{"formula": "Ca2(O2)F2", "sg": "C2/m", "case": "at 300 K", "xc": "r2SCAN meta-GGA", "lattice thermal conductivity along the a axis [W/m·K]": 9.8, "κ_L along b [W/m·K]": 9.8, "κ_L,c [W/m·K]": 8.7}
{"formula": "WFe6SrO13", "sg": "Fm-3", "xc": "r²SCAN+U", "magnetization M [μB/atom]": 0.00}
{"formula": "Te4Se", "sg": "P3_121", "case": "wavelength: 1000, thickness: 600, diameter: 5, bias: 1.2, gap: HSE06, bands: hse06", "xc": "HSE06, with r²SCAN's spin-orbit correction", "calculated bandgap of the photodiode absorber [eV]": 0.62}
{"formula": "substitutional Te on the As site at the In0.25Ga0.75As/GaAs(001) interface", "case": "sheet concentration of 1.56×10¹⁴ atoms/cm²", "xc": "HSE06 hybrid DFT", "energy for As-site substitution in the GaAs interior with respect to the main interfacial site [eV]": 0.07, "relative energy (As site in the 2nd atomic layer of GaAs vs. main interface site) [eV]": 0.03, "energy difference ΔE for As-site substitution in the first In0.25Ga0.75As atomic layer, measured from the main interface site [eV]": 0.00, "energy for As-site substitution in the In0.25Ga0.75As interior with respect to the main interfacial site [eV]": -0.05}